Computed values

1. monoclinic In₅AlSb₆ in Cm: PBEsol volume of the conventional unit cell 808.2 Å³, number of formula units Z 2, volume per atom 33.67 Å³
2. rhombohedral CaBi₂TeSe₃ in R3m: r2SCAN+rVV10 cell volume (hexagonal axes) 623.5 Å³, number of atoms in the cell 21
3. Zn4TeSe3 in P-43m: Stillinger-Weber (force field) unit-cell volume (8 atoms) 194.4 Å³
4. monoclinic TlLaO₃ in P2₁/m: HSE06 volume of the unit cell 182.2 Å³, number of atoms in the cell 10, volume per atom 18.22 Å³
5. tetragonal ScHf₄Co₅ in P4/mmm: r²SCAN conventional cell volume (10 atoms) 158.8 Å³
6. orthorhombic YbBi₂ in Cmcm: r2SCAN+rVV10 conventional cell volume 350.9 Å³, number of atoms in the cell 12, volume per atom 29.24 Å³
7. rhombohedral CoAl₄ in R3̄m: HISS (remark: doubtful: the run may have ended in a false, metastable or unconverged electronic or spin state) unit cell volume (hexagonal axes, 15 atoms) 224.4 Å³
8. CaRh2Ge2 in I4/mmm: r²SCAN conventional cell volume 178.6 Å³, number of formula units Z 2, volume per atom 17.86 Å³
9. CdI2-type FeBr₂: vdW-DF conventional cell volume 81.67 Å³, number of formula units Z 1
10. tetragonal UCu₂Si₂ in I4/mmm: PBEsol unit cell volume (10 atoms) 151.3 Å³
11. orthorhombic InB₃N₂Sb₂ in Pmm2: rev-vdW-DF2 unit cell volume (Z = 1) 134.4 Å³, volume per atom 16.80 Å³
12. monoclinic CeVO₄ in P2₁/m: r²SCAN cell volume V 171.7 Å³, number of atoms in the cell 12
13. tetragonal BaZnAsF in P4/nmm: r²SCAN unit cell volume 171.4 Å³, number of atoms in the cell 8, volume per atom 21.43 Å³
14. BaTa2O6 in C2/m: r2SCAN+D3(BJ)-ATM unit cell volume (18 atoms) 279.8 Å³
15. V3O4 in I41/amd: r2SCANh volume of the conventional unit cell 297.9 Å³, number of formula units Z 4, volume per atom 10.64 Å³
16. tetragonal MgYNS in P4/mmm: LAK cell volume V 66.98 Å³, number of formula units Z 1